## monoclinic ZnWO4, uniaxial strain ε = -1% along [010]
DFT-r2SCAN results
lowest q = 0 optical phonon frequency ν_opt (minus sign if imaginary): 88.55 cm⁻¹